DFT results

Compound  Symmetry  Case  observed  Theory  Formation energy [eV per atom]
tetragonal Li2WO4  I-4  NM calculation  Li2WO4 (R-3): formation enthalpy -1603 kJ/mol  PBE  -2.24
trigonal LiAgCeCl6  P312  -  -  r²SCAN+rVV10  -1.88
Ho2ScTaO7  Imma  -  -  r²SCAN  -3.70
tetragonal ordered Sc0.25Ga0.25Al0.5N  P4mm  -  -  PBE  -1.01
rhombohedral PtCoO2  R-3m  -  -  r²SCAN  -1.10
B2 HfIr  Pm-3m  -  HfIr (phase not stated): formation enthalpy -196.1 kJ/mol (crystal structure not reported)  r²SCAN  -0.93
tetragonal Mg2NiH4  I-42m  -  -  r²SCAN+rVV10  -0.26
monoclinic FeOCl·H2O  P21  -  -  PBE  -1.03
Sc10Mn3Co8Ga3  R-3m  -  -  r²SCAN  -0.21
orthorhombic LaHg  Cmcm  -  -  r²SCAN  -0.56
orthorhombic CsZnAlSe3  C2221  -  -  r²SCAN  -1.14
Cs2HfSeS2  Cmcm  -  -  r²SCAN+rVV10  -1.75